Computed values

r²SCAN+U run on rhombohedral K3Mo4O12 in R-3, rhombohedral finished: conventional cell volume (hexagonal axes, Z = 6) = 2039 Å³, volume per atom = 17.89 Å³
GFN1-xTB (tight binding) run on orthorhombic As3Ga4P in Amm2, orthorhombic finished: conventional cell volume = 377.9 Å³, number of formula units Z = 2
r²SCAN+rVV10 run on monoclinic Br7CuLiNb in C2, monoclinic finished: conventional cell volume (Z = 4) = 1082 Å³
r²SCAN+SOC run on orthorhombic CuRh2W in Fmmm, orthorhombic finished: conventional cell volume (Z = 4) = 218.2 Å³, volume per atom = 13.64 Å³
DFT (PBEsol) run on orthorhombic PbSSe3Zn3 in Pmm2, orthorhombic finished: conventional cell volume (Z = 1) = 197.7 Å³
DFT (r2SCAN) run on monoclinic AuBaF6Na in C2, monoclinic finished: conventional cell volume = 308.0 Å³, number of formula units Z = 2, volume per atom = 17.11 Å³
DFT (r2SCAN) run on monoclinic B2BeC2 in Pm, monoclinic finished: conventional cell volume (Z = 1) = 39.65 Å³, volume per atom = 7.930 Å³
DFT (r2SCAN) run on tetragonal Cu9K2S6 in P422, tetragonal finished: conventional cell volume (17 atoms) = 286.5 Å³
PET-OMat-S (machine-learned potential) run on orthorhombic CuPt5 in Amm2, orthorhombic finished: conventional cell volume (Z = 2) = 181.9 Å³, volume per atom = 15.16 Å³
HSEsol run on copper aluminate spinel finished: conventional cell volume (Z = 8) = 516.9 Å³
optB88-vdW run on tetragonal BiRh2SbZr2 in P-4m2, tetragonal finished: conventional cell volume (6 atoms) = 130.1 Å³
SevenNet-0 (machine-learned potential) run on orthorhombic O4TaV in Pmn2_1, orthorhombic finished: conventional cell volume = 140.4 Å³, number of atoms in the cell = 12
PET-OMAD-S (machine-learned potential) run on trigonal MgO3Zn2 in P-3m1, trigonal finished: conventional cell volume (6 atoms) = 57.56 Å³
PET-MAD-S 1.6 (machine-learned potential) run on tetragonal MgSc4Zr in P4/mmm, tetragonal finished: conventional cell volume (6 atoms) = 146.6 Å³, volume per atom = 24.43 Å³
DFT (PBEsol) run on tetragonal BaLi2O2 in I4_1/amd, tetragonal finished: conventional cell volume (20 atoms) = 312.5 Å³
DFT (PBEsol) run on cubic AlO3Sr in Pm-3m, cubic finished: conventional cell volume (Z = 1) = 54.50 Å³, volume per atom = 10.90 Å³